When ZnGa2Se4 in P-42m is calculated with r²SCAN+rVV10, with polar phonons by Feynman's polaron, the mass of the electrons' large polaron is 0.178 mₑ.
When Rb2P3 in Fmmm is calculated with r²SCAN+rVV10, with polar phonons by Feynman's polaron, the mass of the electrons' large polaron is 0.805 mₑ and the mass of the holes' large polaron is 1.136 mₑ.
We ran r²SCAN+rVV10 on MgSe2 in Pnnm and found that its mass of the electrons' large polaron is 0.492 mₑ, its mass of the holes' large polaron is 0.918 mₑ, its Fröhlich coupling α of the electrons is 0.72, its binding of the electrons' large polaron is 26.8 meV, its Fröhlich coupling α of the holes is 0.97 and its binding of the holes' large polaron is 35.8 meV.
When Li2Cd2AsI3 in P-4m2 is calculated with r²SCAN+rVV10, with polar phonons by Feynman's polaron, the mass of the electrons' large polaron is 0.269 mₑ.
When CaCrO4 in I41/amd is calculated with r²SCAN, with polar phonons by Feynman's polaron, the mass of the electrons' large polaron is 2.838 mₑ.
We ran r²SCAN, with polar phonons by Feynman's polaron on ordered Hg0.5Zn0.5F2 in P2/c and found that its mass of the electrons' large polaron is 0.916 mₑ.
When LiSrP in Pnma is calculated with r²SCAN+rVV10, with polar phonons by Feynman's polaron, the mass of the electrons' large polaron is 0.613 mₑ.
When CuBr in P4/nmm is calculated with r²SCAN, with polar phonons by Feynman's polaron, the mass of the electrons' large polaron is 0.426 mₑ.
We ran r²SCAN, with polar phonons by Feynman's polaron on ZnPtF6 in R-3 and found that its mass of the electrons' large polaron is 7.778 mₑ.
When AlS in R3m is calculated with r²SCAN+rVV10, with polar phonons by Feynman's polaron, the mass of the electrons' large polaron is 0.602 mₑ.
We ran r²SCAN+rVV10, with polar phonons by Feynman's polaron on defect chalcopyrite ZnIn2Se4 and found that its mass of the electrons' large polaron is 0.152 mₑ.
When CdGeO3 ilmenite is calculated with r²SCAN, with polar phonons by Feynman's polaron, the mass of the electrons' large polaron is 0.278 mₑ.
We ran r2SCAN meta-GGA on stannite Ag2ZnGeS4 and found that its mass of the electrons' large polaron is 0.195 mₑ, its mass of the holes' large polaron is 1.025 mₑ, its Fröhlich coupling α of the electrons is 0.39, its binding of the electrons' large polaron is 13.5 meV, its Fröhlich coupling α of the holes is 0.83 and its binding of the holes' large polaron is 28.7 meV.
When ZnSO4 in I-4 is calculated with r²SCAN, with polar phonons by Feynman's polaron, the mass of the electrons' large polaron is 1.022 mₑ.
When Na2LiBiO4 in P2/m is calculated with PBEsol, with polar phonons by Feynman's polaron, the mass of the electrons' large polaron is 0.516 mₑ.
When MgB2N2 in R-3m is calculated with r2SCAN meta-GGA, the mass of the electrons' large polaron is 0.533 mₑ, the mass of the holes' large polaron is 0.551 mₑ, the Fröhlich coupling α of the electrons is 0.75, the binding of the electrons' large polaron is 79.9 meV, the Fröhlich coupling α of the holes is 0.90 and the binding of the holes' large polaron is 97.4 meV.